## glassy Zn0.61Sn0.39O1.39
r2SCAN+rVV10 results
remark: a learned potential made the glass
density d: 6.14 g cm⁻³

## Hf3Sb in I-4, Sb 3d core level, reference: antimony, in space group 166
r2SCAN results
Fermi-level-referenced binding energy (BE): 527.88 eV
core-level ΔEb: -0.32 eV
initial-state core-level shift: -0.58 eV
BE shift due to core-hole screening: 0.26 eV